Within DFT (r2SCAN), Sr3Au2Si4 (C2/m, monoclinic) is found to have an energy above hull of 27 meV/atom, a cohesive energy of 4.11 eV/atom, a states at Fermi level of 0.39 per eV per atom, an unenhanced Sommerfeld coefficient of 8.28 mJ/(mol K²), a density of 5.91 g/cm³ and a formation energy with spin-orbit coupling of -0.694 eV/atom.